{"formula": "Rb3K3Hg3Te2Se", "sg": "Imm2", "xc": "PBEsol+D3", "remark": "doubtful: it includes the strain energy of another functional's geometry", "energy of mixing from RbKHgTe and RbKHgSe in the F-43m structure [meV/atom]": -2.884}